- cubic barium titanium oxide: r2SCAN volume of the unit cell (Z = 1) 63.70 Å³, volume per atom 12.74 Å³